Formula & Space group & Method & Vibrational contribution to the entropy at 50 K [J/(mol K)] & Vibrational contribution to the entropy at 100 K [J/(mol K)] & Vibrational contribution to the entropy at 200 K [J/(mol K)] & Vibrational contribution to the entropy at 298 K [J/(mol K)] & Vibrational contribution to the entropy at 600 K [J/(mol K)] & Vibrational contribution to the entropy at 1000 K [J/(mol K)] \\
\hline
cubic Ho$_{2}$MgSe$_{4}$ & Fd$\bar{3}$m, No. 227 & r2SCAN+rVV10 & 37.1 & 102.2 & 201.6 & 266.7 & 385.7 & 473.9 \\
rhombohedral Ba$_{3}$LaBiS$_{6}$ & R$\bar{3}$c, No. 167 & r2SCAN+rVV10 & 58 & 162 & 317 & 419 & 606 & 745 \\
LaNiBN & P4/nmm & DFT (r2SCAN) & 6.0 & 24.4 & 62.0 & 91.6 & 153.2 & 202.0 \\